Computed values

Compound  Symmetry  Functional  Result
CN3Ta4  P-6m2, No. 187  DFT-r2SCAN  phonon-limited resistivity at 300 K along the best direction in r2SCAN 19.54 μΩ cm; ratio of the highest to the lowest resistivity by direction in r2SCAN 2.56; phonon-limited resistivity at 77 K by Ziman's formula in r2SCAN 2.22 μΩ cm; rise of the phonon-limited resistivity with temperature at 300 K in r2SCAN 0.449 % per K; Drude lifetime of the electrons at 300 K in r2SCAN 13.2 fs; plasma energy in r2SCAN 3.89 eV
CdDy2Ge2  P4/mbm, No. 127  DFT-r2SCAN  phonon-limited resistivity at 300 K along the best direction in r2SCAN 34.57 μΩ cm; ratio of the highest to the lowest resistivity by direction in r2SCAN 1.31; phonon-limited resistivity at 77 K by Ziman's formula in r2SCAN 7.47 μΩ cm; rise of the phonon-limited resistivity with temperature at 300 K in r2SCAN 0.352 % per K; Drude lifetime of the electrons at 300 K in r2SCAN 13.3 fs; plasma energy in r2SCAN 3.00 eV
DyIr2Si2  P4/nmm  DFT-r2SCAN  phonon-limited resistivity at 300 K along the best direction in r2SCAN 31.40 μΩ cm
Be10ScTi  P6/mmm, No. 191  DFT-r2SCAN  phonon-limited resistivity at 300 K along the best direction in r2SCAN 17.41 μΩ cm; ratio of the highest to the lowest resistivity by direction in r2SCAN 1.41; phonon-limited resistivity at 77 K by Ziman's formula in r2SCAN 1.87 μΩ cm; rise of the phonon-limited resistivity with temperature at 300 K 0.451 % per K; Drude lifetime of the electrons at 300 K in r2SCAN 14.7 fs; plasma energy in r2SCAN 3.93 eV